Calculated properties

DFT (r2SCAN) gives Mn$_3$InC [Pm$\bar{3}$m] a conventional cell volume (Z = 1) of 68.15 Å³.
PET-MAD-S 1.6 (machine-learned potential) gives Nb$_2$S$_5$ [I4/mmm] a conventional cell volume (14 atoms) of 480.3 Å³.